Calculated properties

[r²SCAN+U] Sr3Cr2O8 (C2, #5): unit cell volume = 359.8 Å³, number of atoms in the cell = 26
[optPBE-vdW] TaNb2Mo9 (Immm, #71): unit cell volume = 393.5 Å³, number of atoms in the cell = 24, volume per atom = 16.39 Å³
[PET-MAD (a learned potential that was trained on r²SCAN), at its own relaxed structure and not DFT's] Rh2Si (Pnma, #62): unit cell volume = 157.8 Å³, number of atoms in the cell = 12, volume per atom = 13.15 Å³
[r²SCAN+rVV10] C16H13BrO2 (P21): unit cell volume (Z = 2) = 621.4 Å³
[DFT (PBEsol)] Sr2Co3O3S2 (Pbam) (remark: not the ground state): unit cell volume = 269.9 Å³, number of formula units Z = 2
[DFT (r2SCAN)] Al15TiW8O48 (P312, #149): unit cell volume = 674.6 Å³, number of atoms in the cell = 72
[DFT (r2SCAN)] MgMoRh6 (P4/mmm): unit cell volume (8 atoms) = 113.1 Å³
[GFN1-xTB (tight binding)] SbB3P2As2 (P3m1, #156): unit cell volume = 116.0 Å³, number of formula units Z = 1
[hybrid DFT (HSE06)] La4Mg3W3O18 (P-1): unit cell volume = 363.4 Å³, number of formula units Z = 1, volume per atom = 12.98 Å³
[rev-vdW-DF2] CdI2-type magnesium chloride: unit cell volume = 66.36 Å³, number of formula units Z = 1
[PET-MAD-S 1.6 (machine-learned potential)] rock-salt scandium monoselenide: unit cell volume = 162.3 Å³, number of atoms in the cell = 8, volume per atom = 20.28 Å³
[DFT (PBEsol)] BaCaMo2O8 (I-4, #82): unit cell volume (24 atoms) = 350.2 Å³
[DFT (r2SCAN)] InB3N2As2 (R3m): unit cell volume (hexagonal axes, Z = 3) = 298.0 Å³
[DFT (r2SCAN)] YTa3O9 (P21/m): unit cell volume = 322.1 Å³, number of atoms in the cell = 26
[BEEF-vdW] InGa3N4 (Pmm2, #25): unit cell volume (8 atoms) = 103.1 Å³, volume per atom = 12.89 Å³
[DFT (r2SCAN)] Hf2Co3CuAl2 (P3m1): unit cell volume (Z = 1) = 116.6 Å³
[vdW-DF-C09] orthorhombic PtSi (Pnma): unit cell volume (8 atoms) = 121.4 Å³
[DFT (r2SCAN)] AgZn3O4 (P4_2/mmc, #131): unit cell volume (16 atoms) = 200.6 Å³
[DFT (PBEsol)] PdNiAu2Sn6 (P21/c): unit cell volume (Z = 2) = 425.7 Å³
[r²SCAN+rVV10] K2UTe3 (C2/m, #12): unit cell volume (24 atoms) = 895.9 Å³, volume per atom = 37.33 Å³
[DFT (r2SCAN)] Na4MnGe2Se6 (C2, #5): unit cell volume = 628.7 Å³, number of formula units Z = 2
[DFT (r2SCAN)] gallium monoxide (P6_3/mmc, #194): unit cell volume (8 atoms) = 104.1 Å³, volume per atom = 13.01 Å³
[r²SCAN+U] FeVO4 (Pnma): unit cell volume = 288.2 Å³, number of atoms in the cell = 24
[MACE-MPA-0 (machine-learned potential)] RbO4Cl (I-42m, #121): unit cell volume = 240.5 Å³, number of atoms in the cell = 12, volume per atom = 20.04 Å³
[TM] Ba2NiSbO6 (Fm-3m): unit cell volume (40 atoms) = 517.2 Å³
[DFT (PBEsol)] SiAs2O7 (P6_3/m, #176): unit cell volume (20 atoms) = 260.1 Å³
[DFT (r2SCAN)] Mg2(CN2)Cl2 (P-3m1): unit cell volume (7 atoms) = 112.1 Å³
[r²SCAN+rVV10] BaAl (R-3m, #166): unit cell volume (hexagonal axes) = 501.7 Å³, number of formula units Z = 6
[GFN1-xTB (tight binding)] platinum: unit cell volume = 69.24 Å³, number of atoms in the cell = 4
[DFT (PBEsol)] Y3LuAs2SbBi (Pm, #6): unit cell volume = 208.5 Å³, number of formula units Z = 1
[HSEsol] LuAgS2 (R-3m, #166): unit cell volume (hexagonal axes) = 241.7 Å³, number of formula units Z = 3
[DFT (PBEsol)] KCuSiC (P4mm, #99): unit cell volume = 109.5 Å³, number of atoms in the cell = 4, volume per atom = 27.37 Å³